- tetragonal magnesium chromium oxide MgCr2O7 [I41, No. 80]: GGA-PBE unit cell volume 1464 Å³, number of formula units Z 4